Simulation summary

diffusion Monte Carlo on cohesion (with LDA's fixed nodes, against r2SCAN) run on SrCa₂MgSi₂O₈ (space group P3̄, trigonal) finished: DMC correction to the cohesive energy = -0.08 eV atom⁻¹